First-principles data

| Crystal | Symmetry | Case | Functional | Average κ_lat (r2SCAN+vdW, 300 K) [W/m·K] | Minimum principal component of κph(300 K) from the BTE at the r²SCAN level [W/m·K] | r2SCAN Boltzmann-transport lattice thermal conductivity anisotropy (highest/lowest direction) at 300 K | Average frequency-normalised phonon linewidth at 300 K (Boltzmann transport, r2SCAN) [%] | Coherence fraction κC/(κP + κC) at 300 K from r2SCAN BTE calculations [%] |
|---|---|---|---|---|---|---|---|---|
| CaCo2O4 | Pnma | temperature: 300 | Boltzmann equation in r2SCAN+rVV10 | 32.3 | 20.43 | 2.63 | 0.52 | 1.37 |